First-principles data

Y5Te7 [No. 12] was studied in r2SCAN+rVV10, where its mean Y Bader volume equals 16.8 Å³ and its mean Te Bader volume equals 42.6 Å³. Ca5Pd2Ag [No. 140] was studied in r2SCAN, where its mean Ca Bader volume equals 17.2 Å³, its mean Pd Bader volume equals 38.5 Å³ and its mean Ag Bader volume equals 54.9 Å³. Within r2SCAN, MgAlH5 [C2221] is found to have a mean Mg Bader volume of 5.9 Å³, a mean Al Bader volume of 4.5 Å³ and a mean H Bader volume of 10.4 Å³. Within r2SCAN, LiAgZrSe3 [No. 11] is found to have a mean Li Bader volume of 4.4 Å³, a mean Ag Bader volume of 20.3 Å³, a mean Zr Bader volume of 13.5 Å³ and a mean Se Bader volume of 33.3 Å³.